compound & symmetry & theory & hull distance [meV/atom] & atomization energy per atom [eV per atom] & DOS at E_F [per eV per atom] & γ_band [mJ/(mol K²)] & crystal density [g/cm3] \\
\hline
LuPd2Si & Pnma & r2SCAN & 0.0 & 5.29 & 0.30 & 2.84 & 10.23 \\